DFT (r2SCAN) run on SnIF in Ama2 finished: unit cell volume (Z = 4) = 363.8 Å³
DFT-PBE run on CoNi2Si6 in I4/mmm finished: unit cell volume (18 atoms) = 235.9 Å³, volume per atom = 13.11 Å³
DFT (r2SCAN) run on TiNiPtAl in F-43m finished: volume of the unit cell = 222.5 Å³, number of formula units Z = 4
PET-OMat-S (machine-learned potential) run on LiCd2InSe4 in I-42m finished: unit cell volume (16 atoms) = 455.6 Å³